DFT results

| crystal | symmetry | method | remark | result |
|---|---|---|---|---|
| Ga6NP5 | C222, No. 21 | DFT (PBE) | - | volume of the conventional unit cell (Z = 2) 457.6 Å³ |
| InZr5 | Cmmm, No. 65 | DFT-LDA | - | volume of the conventional unit cell 255.2 Å³; number of formula units Z 2 |
| CsInO4RbY | P2/m, No. 10 | r2SCAN+D3(BJ) | - | volume of the conventional unit cell 134.7 Å³; number of atoms in the cell 8 |
| CoCu2 | P-3m1, No. 164 | PET-OMat-S (machine-learned potential) | - | volume of the conventional unit cell 34.39 Å³; number of formula units Z 1 |
| As2CdIn2P2Sn | Fmm2, No. 42 | PBEsol+D3(BJ) | - | volume of the conventional unit cell (32 atoms) 823.6 Å³; volume per atom 25.74 Å³ |
| MgS8Sc4Zn | F-43m, No. 216 | DFT (PBEsol) | - | volume of the conventional unit cell 1155 Å³; number of formula units Z 4 |
| AlGa2InO6 | R3, No. 146 | SevenNet-l3i5 (machine-learned potential) | - | volume of the conventional unit cell (hexagonal axes) 314.2 Å³; number of atoms in the cell 30; volume per atom 10.47 Å³ |
| Cd3Nd | Fm-3m, No. 225 | HSE06 hybrid DFT | not the ground state | volume of the conventional unit cell 406.2 Å³; number of atoms in the cell 16 |
| BeZn3S3Se | P3m1 | DFT (PBEsol) | - | volume of the conventional unit cell (8 atoms) 149.8 Å³; volume per atom 18.72 Å³ |
| ordered WGe0.5Si1.5 | Amm2, No. 38 | DFT (PBEsol) | - | volume of the conventional unit cell 164.7 Å³; number of atoms in the cell 12; volume per atom 13.73 Å³ |
| Ta2Tl | I4/mmm | MS1 | - | volume of the conventional unit cell (Z = 2) 114.8 Å³; volume per atom 19.14 Å³ |
| (C4N2Cl4)(Cl2)2 | P-1 | r2SCAN+D4 | - | volume of the conventional unit cell 297.4 Å³; number of formula units Z 1 |
| CuFe2Ni9 | P4/mmm, No. 123 | PET-OMat-S (machine-learned potential) | - | volume of the conventional unit cell (12 atoms) 131.8 Å³; volume per atom 10.98 Å³ |
| CNNaO | R3m, No. 160 | vdW-DF | - | volume of the conventional unit cell (hexagonal axes) 178.3 Å³; number of formula units Z 3; volume per atom 14.86 Å³ |
| Br5GaTl4 | I4/mmm, No. 139 | r2SCAN+rVV10 | - | volume of the conventional unit cell (Z = 2) 694.8 Å³ |
| HfZrNiAl | F-43m | PET-OMat-S (machine-learned potential) | - | volume of the conventional unit cell 280.0 Å³; number of atoms in the cell 16 |
| F6K2Th | Immm, No. 71 | r2SCAN meta-GGA | - | volume of the conventional unit cell (18 atoms) 316.8 Å³ |
| NSiZr2 | P63/mmc, No. 194 | r2SCANh | - | volume of the conventional unit cell (Z = 2) 123.0 Å³ |
| MgCl2 | Fm-3m | vdW-DF-cx | - | volume of the conventional unit cell (12 atoms) 252.0 Å³ |
| InAlS3 | Cc | HSE06 hybrid DFT | - | volume of the conventional unit cell (20 atoms) 500.0 Å³ |
| Bi3La6PSe2 | C2/m, No. 12 | r2SCAN meta-GGA | - | volume of the conventional unit cell (24 atoms) 778.3 Å³ |
| Bi3S2Sb3SeTe6 | Cm, No. 8 | MACE-MPA-0+D3(BJ) (machine-learned potential) | - | volume of the conventional unit cell (30 atoms) 911.3 Å³ |
| BrINbS2 | P-1, No. 2 | rVV10 | - | volume of the conventional unit cell 269.9 Å³; number of atoms in the cell 10; volume per atom 26.99 Å³ |
| Si4TiV | Amm2, No. 38 | DFT (PBEsol) | - | volume of the conventional unit cell (Z = 2) 159.5 Å³ |
| Sc2SnO | P63/mmc | r2SCAN+rVV10 | - | volume of the conventional unit cell (8 atoms) 132.0 Å³ |
| Mg2SSeTeZn | C2, No. 5 | HSE06 hybrid DFT | - | volume of the conventional unit cell 625.5 Å³; number of formula units Z 4 |
| Cu2K2Te4Zr | C222, No. 21 | r2SCAN+rVV10 | - | volume of the conventional unit cell 538.4 Å³; number of atoms in the cell 18; volume per atom 29.91 Å³ |
| FHY | P4/nmm, No. 129 | rev-vdW-DF2 | - | volume of the conventional unit cell 75.54 Å³; number of atoms in the cell 6; volume per atom 12.59 Å³ |
| Re7V | P4/mmm, No. 123 | PET-OMat-S (machine-learned potential) | - | volume of the conventional unit cell 119.4 Å³; number of atoms in the cell 8; volume per atom 14.93 Å³ |
| GeLi2MgSe4 | I-4, No. 82 | HSE06 hybrid DFT | - | volume of the conventional unit cell (Z = 2) 389.9 Å³ |
| I2Pb2Se | R-3m, No. 166 | r2SCAN+rVV10 | - | volume of the conventional unit cell (hexagonal axes, 15 atoms) 547.2 Å³; volume per atom 36.48 Å³ |
| AgGeMnNi | F-43m, No. 216 | PET-OMat-S (machine-learned potential) | - | volume of the conventional unit cell (16 atoms) 232.3 Å³ |